Simulation summary

We ran MACE-MPA-0 (machine-learned potential) on CoPdPt (I4mm) and found that its volume of the conventional unit cell (6 atoms) is 85.17 Å³. We ran vdW-DF3-opt2 on TiMoNi (No. 107) and found that its volume of the conventional unit cell is 83.08 Å³ and its number of atoms in the cell is 6. We ran r²SCAN on Cs2Y2CaMgSe6 (No. 38) and found that its volume of the conventional unit cell (Z = 2) is 801.0 Å³. When LaNiAs (I41md) is calculated with HSE, the volume of the conventional unit cell (12 atoms) is 244.7 Å³ and the volume per atom is 20.39 Å³. When ordered W1.5Mo0.5IrCu (No. 6) is calculated with SevenNet-l3i5 (machine-learned potential), the volume of the conventional unit cell (8 atoms) is 117.5 Å³. We ran GGA-PBEsol on Sc3Bi2 (No. 166) and found that its volume of the conventional unit cell (hexagonal axes) is 782.3 Å³, its number of atoms in the cell is 30 and its volume per atom is 26.08 Å³. When Sc4AsSbBi2 (P2/m) is calculated with r²SCAN, the volume of the conventional unit cell is 199.7 Å³ and the number of formula units Z is 1. When HfVCN (R3m) is calculated with PET-MAD-S 1.6 (machine-learned potential), the volume of the conventional unit cell (hexagonal axes, Z = 3) is 125.0 Å³ and the volume per atom is 10.41 Å³. We ran r2SCAN+rVV10 on NdBrF2 (No. 166) and found that its volume of the conventional unit cell (hexagonal axes) is 456.0 Å³, its number of atoms in the cell is 24 and its volume per atom is 19.00 Å³. When ScGaAlN3 (No. 156) is calculated with DFT-LDA, the volume of the conventional unit cell (6 atoms) is 56.62 Å³ and the volume per atom is 9.436 Å³. We ran r²SCAN on P3N5 (triphosphorus pentanitride) (No. 14) and found that its volume of the conventional unit cell (Z = 4) is 337.9 Å³. When RhCu (No. 221) is calculated with rVV10, the volume of the conventional unit cell (2 atoms) is 27.10 Å³. We ran r²SCAN on Nb8MoC9 (No. 139) and found that its volume of the conventional unit cell (Z = 2) is 401.8 Å³. We ran r2SCAN+rVV10 on Cu6VWSe8 (No. 216) and found that its volume of the conventional unit cell (Z = 4) is 1378 Å³ and its volume per atom is 21.53 Å³. We ran GGA-PBEsol on GaNbO4 (gallium niobate) (No. 216) and found that its volume of the conventional unit cell is 599.2 Å³, its number of formula units Z is 4 and its volume per atom is 24.97 Å³. When CsK2Br3 (No. 139) is calculated with rev-vdW-DF2, the volume of the conventional unit cell (12 atoms) is 490.7 Å³ and the volume per atom is 40.89 Å³. We ran WC on SrAgIrGe2 (No. 119) and found that its volume of the conventional unit cell is 198.2 Å³ and its number of atoms in the cell is 10. When PdPt2Ni5 (No. 65) is calculated with MACE-MPA-0 (machine-learned potential), the volume of the conventional unit cell is 204.7 Å³ and the number of formula units Z is 2. When BeGe2F6 (No. 5) is calculated with r2SCAN+rVV10, the volume of the conventional unit cell is 253.6 Å³ and the number of atoms in the cell is 18. We ran PET-MAD-S 1.6 (machine-learned potential) on TiO2 (titanium dioxide) (No. 154) (remark: doubtful) and found that its volume of the conventional unit cell is 177.7 Å³, its number of formula units Z is 3 and its volume per atom is 19.75 Å³. When ordered BaGaAlSe3.5S0.5 (No. 8) is calculated with rev-vdW-DF2, the volume of the conventional unit cell is 815.5 Å³ and the number of atoms in the cell is 28. We ran SevenNet-0 (machine-learned potential) on Rb3ScF6 (rubidium hexafluoroscandate) (No. 225) and found that its volume of the conventional unit cell is 827.9 Å³, its number of atoms in the cell is 40 and its volume per atom is 20.70 Å³. We ran DFT-LDA on Hg3SeTe2 (No. 44) and found that its volume of the conventional unit cell (12 atoms) is 382.9 Å³. We ran GGA-PBE on γ-Ti3O5 (C2/c) and found that its volume of the conventional unit cell (32 atoms) is 345.3 Å³.